Simulation summary

| Compound | Space group | Functional | K [GPa] |
|---|---|---|---|
| NiGaTe2 | I-42d | r²SCAN+rVV10 | 56.0 |
| CaTi₄S₈ | C2/m | r²SCAN | 45.3 |
| C₁₄H₁₂O₈Zn₂ | I4₁/a | r²SCAN+rVV10 | 27.8 |
| Bi₅Ga₂O₁₂ | C2/m | r²SCAN | 130 |